Computed values

SnGe5Si8 (No. 8) was studied in r²SCAN+rVV10, where its computed max. energy gap near E_F equals 0.396 eV and its computed energy gap between occupied and unoccupied states equals 0.396 eV.
Within RS-DDH, HCrO2 (No. 7) is found to have a computed max. energy gap near E_F of 4.074 eV, a computed energy gap between occupied and unoccupied states of 4.074 eV and a largest local magnetic moment (spin contribution) of 2.830 μ_B. Measurements on HCrO2 (phase not stated) find an optical gap of 3.0 eV (n-type inner layer of passive film on Cr, pH 8.5 buffer, photocurrent spectroscopy).
Within vdW-DF-C09, a substitutional mercury impurity at the copper site (HgCu) in CaLaCuTe3 (No. 63) (1 in 6) is found to have a computed max. energy gap near E_F of 0.734 eV and a computed energy gap between occupied and unoccupied states of 0.000 eV.
Within DFT-HSE06, CaV2O6 (No. 12) is found to have a computed max. energy gap near E_F of 4.598 eV and a computed energy gap between occupied and unoccupied states of 4.598 eV.
Within DFT-HSE06, GaAl3B4N8 (No. 8) is found to have a computed max. energy gap near E_F of 5.410 eV and a computed energy gap between occupied and unoccupied states of 5.410 eV.
A neutral N vacancy (site 5 of 8) in Y3Sc5N8 (Cm) (32-atom cell) was studied in DFT-r2SCAN, where its computed max. energy gap near E_F equals 0.556 eV and its computed energy gap between occupied and unoccupied states equals 0.000 eV.
Sn3GeS2Se6 (No. 156) was studied in HSE06+D3(BJ), where its computed max. energy gap near E_F equals 0.678 eV and its computed energy gap between occupied and unoccupied states equals 0.678 eV.
Within BEEF-vdW, K4ThO4 (No. 12) is found to have a computed max. energy gap near E_F of 1.048 eV and a computed energy gap between occupied and unoccupied states of 1.048 eV.
Within PBE0@PBE, neutral tellurium on the selenium site (TeSe) (next to 3 Sb) in a sheet of BiSbTe2Se (20-atom cell) is found to have a computed max. energy gap near E_F of 1.682 eV and a computed energy gap between occupied and unoccupied states of 1.682 eV.
A substitutional tungsten impurity at the silicon site (WSi) in orthorhombic SiS2 (No. 72) (1 in 16) was studied in DFT-HSE06, where its computed max. energy gap near E_F equals 1.559 eV and its computed energy gap between occupied and unoccupied states equals 1.511 eV.
scrutinyite (PbO2) was studied in DFT-HSE06, where its computed max. energy gap near E_F equals 0.332 eV and its computed energy gap between occupied and unoccupied states equals 0.332 eV. As measured, PbO2 (β, P42/mnm) has an optical gap of 1.7 eV.
Neutral phosphorus on the arsenic site (PAs) (next to 4 Ga) in InGa3P2As2 (No. 156) (32-atom cell) was studied in PBE0, where its computed max. energy gap near E_F equals 2.089 eV and its computed energy gap between occupied and unoccupied states equals 2.089 eV.
Mg3ZnSn2O8 (No. 44) was studied in mBEEF, where its computed max. energy gap near E_F equals 3.248 eV and its computed energy gap between occupied and unoccupied states equals 3.248 eV.
Within r²SCAN+rVV10, a substitutional vanadium impurity at the sulfur site in RbCrS2O8 (No. 147) (1 in 6) is found to have a computed max. energy gap near E_F of 2.624 eV and a computed energy gap between occupied and unoccupied states of 0.106 eV.
Mg2ZrTiN4 (No. 10) was studied in r²SCAN+SOC, where its computed max. energy gap near E_F equals 0.908 eV and its computed energy gap between occupied and unoccupied states equals 0.908 eV.
Within vdW-DF2, a substitutional molybdenum impurity at the tungsten site (MoW) (5-fold site) in Ag2W2O7 (No. 2) (1 in 8) is found to have a computed max. energy gap near E_F of 1.436 eV and a computed energy gap between occupied and unoccupied states of 1.436 eV.